First-principles data

NbFeAs (Pnma) / DFT-PBE / net magnetization: 0.0 μB per atom
Na7Fe3O10 (C2) / r²SCAN+U (remark: the magnetic order is undecided) / maximum on-site magnetic moment: 3.27 μB / magnetic polarization J: 0.00 T / energy of the lowest non-ferromagnetic order relative to the ferromagnetic state: -29 meV per magnetic atom
Pb4Sc16O19F18 (C2), (100) surface / HSE06, with the vacuum from r²SCAN+rVV10 / surface HSE06 ionisation potential (IP) for the lowest-energy facet: 5.18 eV / surface electron affinity χ calculated with HSE06: 1.38 eV
PbSe (Cmcm) / r²SCAN+rVV10 / net magnetization: 0.0 μB per atom
Li2CrO4 (Cmcm) / DFT (r2SCAN) / density ρ: 2.89 g cm⁻³ / energy above the convex hull of competing phases: 26 meV per atom / cohesive energy: 4.69 eV atom⁻¹ [measured: Li2CrO4 (phenacite structure, R-3): density = 2.426 g/cm³]
GeBrCl (Pnma) / r²SCAN+rVV10 / frequency of the lowest-lying optical mode: -19 cm^-1 / highest zone-centre phonon wavenumber with the longitudinal-optical (LO) correction: 266 cm^-1
MgCoAsCl (P3m1) / DFT-PBEsol / density ρ: 3.947 g cm⁻³ / avg. NN distance r_NN: 2.308 Å / unit-cell edge length a: 3.627 Å / lattice constant c: 7.150 Å / average first-shell bond length around the Co site: 2.241 Å
AuCu3-type YSn3 (Pm-3m) / PET-OMAD-S (machine-learned potential) / lowest Γ-point phonon frequency excluding acoustic modes (imaginary reported as negative): 72.05 cm^-1
AuAgCd2 (Fm-3m) / r²SCAN+rVV10 / near-Fermi-level density of states (DOS, window half-width ≈ 0.2 eV): 0.239 states/eV per atom / average electron speed at the Fermi level: 15.08 10⁵ m/s
CsIr2In6Ga3 (P6/mmm) / DFT (r2SCAN) / E_form: -0.4 eV atom⁻¹
As4S7 (P2_1) / r²SCAN+D4 / E_form: 0.0 eV atom⁻¹
SnSO4 (Pnma) / TASK / calculated E_g^dir − E_g (TASK): 0.15 eV
NaLiCdSe2 (P3m1) / r²SCANh / calculated bandgap energy: 2.2 eV
Si incorporated into Al44Ga4N48 / HSE (32% exact exchange) / E − E(unstrained binaries): 3 meV per cation
Na2HgI4 (P-42m) / PET-OMat-S+D3(BJ) (machine-learned potential) (remark: doubtful: it relaxed to a cell whose proportions differ from the given one's by over 8%) / atomic volume: 39 Å^3/atom
Rb2Ba4Si2O9 (I4/m) / DFT (r2SCAN) / density ρ: 5.03 g cm⁻³ / energy above the convex hull of competing phases: 43 meV per atom / cohesive energy: 5.49 eV atom⁻¹